Simulation summary

formula  space group  system  functional  remark  result
Ti6ZrN7  R-3  -  DFT-r2SCAN  -  atomic volume 9.9 Å³ per atom
FeNa5F8  Cmmm  -  r2SCAN+U  -  mh* (∥ c) 12 m₀; hole effective mass along the a axis 17 m₀
La2AgSn3  Fmmm  -  DFT-r2SCAN  -  distance between the nearest silver and tin atoms 2.64 angstrom; distance between the nearest lanthanum and tin atoms 3.48 angstrom
a-InGaZnO₄  -  H-for-O substitution, averaged over sites  DFT-HSE06  this method failed its lab check; a learned potential made the glass; only 1 of 6 sites gave a value  ε(+/−) − Ev 3.53 eV; Ec − ε(+/−) -0.76 eV